{"compound": "MoTi₃C₄", "space_group": "P4/mmm", "method": "r2SCAN", "unit-cell volume (8 atoms) [Å³]": 81.12}